Simulation summary

r2SCAN predicts that Na2Al2Si3O10·2H2O [Fdd2] has a max. polar LO freq. of 3703 cm⁻¹.
HSE06 gives SrBeO4H4 [I4_1/acd] a theoretical lowest direct bandgap of 6.18 eV and a theoretical SOC-corrected band gap of 6.18 eV.
GW (G0W0 from HSE06) predicts that ZnSrSi2N4 [I-4] has a theoretical band gap of 3.58 eV.
HSE06 predicts that PtBa [Fm-3m] has a theoretical band gap of 0.49 eV.